Formula, Space group, Method, Unit cell volume [Å³], Number of atoms in the cell
In6AlGaSb8, Amm2, SevenNet-l3i5+D3(BJ) (machine-learned potential), 1068, 32